First-principles data

Within r²SCAN, intermetallic PtNi₉ in P6̄m2 (spins ferromagnetic) is found to have a magnetization M of 0.63 μ_B/atom.
intermetallic Ca₂Ni₉Ga in Cmmm was studied in r²SCAN, where its magnetization M equals 0.27 μ_B/atom.
Within r²SCAN, K5AgI4 in I4/m is found to have a magnetization M of 0.00 μ_B/atom.
barium magnesium telluride (BaMgTe₂) in Pnma was studied in r²SCAN, where its magnetization M equals 0.00 μ_B/atom.
thallium technetium fluoride (TlTcF₆) in R3̄m was studied in r²SCAN, where its magnetization M equals 0.25 μ_B/atom.
intermetallic MnRhIr₂ in I4/mmm was studied in r²SCAN, where its magnetization M equals 0.00 μ_B/atom.
Within r²SCAN, yttrium zirconium nitride (Y₃Zr₂N₄) in C2/m is found to have a magnetization M of 0.00 μ_B/atom.
Within r²SCAN, C4 Hf1 N1 Nb4 in I4/mmm is found to have a magnetization M of 0.00 μ_B/atom.
Within r2SCAN+rVV10, Ca1 K1 Sr1 Te4 Y1 in P2/m is found to have a magnetization M of 0.00 μ_B/atom.
Within r2SCAN+U, Cr4 F11 O1 in P1 is found to have a magnetization M of 0.69 μ_B/atom.
C2 F4 O4 S1 in P2₁/c was studied in r2SCAN+rVV10, where its magnetization M equals 0.00 μ_B/atom.
Within r2SCAN+rVV10, cesium potassium selenide (CsKSe₂) in Pmmn is found to have a magnetization M of 0.00 μ_B/atom.
ScNi5 in P6/mmm was studied in r²SCAN, where its magnetization M equals 0.32 μ_B/atom.
intermetallic YGa in Cmcm was studied in r²SCAN, where its magnetization M equals 0.13 μ_B/atom.
Within r2SCAN+U+rVV10, VOBr2 in Immm is found to have a magnetization M of 0.25 μ_B/atom.
K2NiF4-type barium orthostannate was studied in r2SCAN+rVV10, where its magnetization M equals 0.00 μ_B/atom.
Within r2SCAN+rVV10, In3Te in Imma is found to have a magnetization M of 0.00 μ_B/atom.
intermetallic W₂MoCr in Fm3̄m (on the lattice of V2MoCr) was studied in r²SCAN, where its magnetization M equals 0.03 μ_B/atom.
lanthanum cobalt oxide (La₂Co₂O₇) in I4̄ was studied in r2SCAN+U, where its magnetization M equals 0.00 μ_B/atom.
As2 K2 Se6 Sn1 in P3̄ was studied in r2SCAN+rVV10, where its magnetization M equals 0.00 μ_B/atom.
VCr14Mn in Cmmm was studied in r²SCAN, where its magnetization M equals 0.01 μ_B/atom.
iron cobalt boride (FeCoB) in P4/mbm was studied in r²SCAN, where its magnetization M equals 1.24 μ_B/atom.
intermetallic CrFe₂Pt in I4/mmm was studied in r²SCAN, where its magnetization M equals 0.62 μ_B/atom.
palladium cobalt nickel germanide (PdCo₂NiGe₂) in P3m1 was studied in r²SCAN, where its magnetization M equals 0.35 μ_B/atom.
Within r²SCAN, chromium(II) orthosilicate (Cr₂SiO₄) in Fddd (remark: in its own antiferromagnetic order) is found to have a magnetization M of 0.00 μ_B/atom.
Within r²SCAN, intermetallic Ba₅Sr in Cmmm is found to have a magnetization M of 0.17 μ_B/atom.
samarium gallium selenide (SmGaSe₂) in Pm was studied in GGA-PBEsol, where its magnetization M equals 1.34 μ_B/atom.
Within r2SCAN+rVV10, Be1 Ge1 N2 in P4̄m2 is found to have a magnetization M of 0.00 μ_B/atom.
Within r²SCAN, rubidium iridium oxide (Rb₃IrO₅) in Cmcm is found to have a magnetization M of 0.00 μ_B/atom.
As2 O5 Zr1 in P1̄ was studied in r2SCAN+rVV10, where its magnetization M equals 0.00 μ_B/atom.
Within r2SCAN+D4, Sb22 Te3 in R3 is found to have a magnetization M of 0.00 μ_B/atom.
niobium cobalt boride (NbCo₂B) in P2₁/c was studied in r²SCAN, where its magnetization M equals 0.00 μ_B/atom.